[MVS] Ca3BaS4 (P4/mmm) (remark: doubtful): reciprocal of the direction-averaged inverse hole effective mass = 0.559 m_0
[r2SCAN meta-GGA] GaAl4N5 (R-3m) (remark: doubtful): reciprocal of the direction-averaged inverse hole effective mass = 0.945 m_0
[GGA-PBEsol] IrN2 (P21/c): reciprocal of the direction-averaged inverse hole effective mass = 0.403 m_0
[r2SCAN+D3(BJ)] AsFBr2 (Cm): reciprocal of the direction-averaged inverse hole effective mass = 2.379 m_0, isotropic shear modulus μ (Hill approximation) = 4.09 GPa, Young's modulus (Voigt–Reuss–Hill average) = 10.51 GPa, Poisson's ratio νH in the Hill approximation = 0.286
[GGA-PBEsol] cubic perovskite HfSnO3: reciprocal of the direction-averaged inverse hole effective mass = 0.379 m_0, isotropic shear modulus μ (Hill approximation) = 84.49 GPa, Young's modulus (Voigt–Reuss–Hill average) = 218.7 GPa, highest Gamma-point phonon wavenumber of the calculated cell = 583.7 cm-1, Poisson's ratio νH in the Hill approximation = 0.294, longitudinal sound velocity vl (polycrystalline) = 5.913 km/s
[r2SCAN meta-GGA] Cd3Mg2S4Se (Imm2) (remark: doubtful): reciprocal of the direction-averaged inverse hole effective mass = 0.531 m_0
[rVV10] Hg2MgCl6 (C2/m) (remark: doubtful): reciprocal of the direction-averaged inverse hole effective mass = 2.947 m_0
[r2SCAN meta-GGA] Ba4Zn2As2BiSb (Pm): reciprocal of the direction-averaged inverse hole effective mass = 0.171 m_0, mixing energy relative to Ba2ZnAsSb and Ba2ZnAsBi in the P21/m structure = 0.765 meV/atom
[optB88-vdW] tetragonal WO3 (P4/ncc), +3.6% uniaxial strain along [100], other dimensions held: reciprocal of the direction-averaged inverse hole effective mass = 1.623 m_0
[GGA-PBEsol] Hf4Ba5O13 (I4/mmm), +2% uniaxial strain along [001], other dimensions held: reciprocal of the direction-averaged inverse hole effective mass = 1.572 m_0, strain-induced change in total energy = 4.391 meV/atom, axial stress under uniaxial loading (tensile positive) = 4.873 GPa
[r2SCAN+D3(BJ)-ATM] NbTaSr2F14 (Pm): reciprocal of the direction-averaged inverse hole effective mass = 4.043 m_0, highest Gamma-point phonon wavenumber of the calculated cell = 661.5 cm-1, mixing energy relative to SrTaF7 and SrNbF7 in the P21/m structure = 0.025 meV/atom
[DFT-LDA] MgNbFeAl (F-43m) (remark: doubtful): reciprocal of the direction-averaged inverse hole effective mass = 0.898 m_0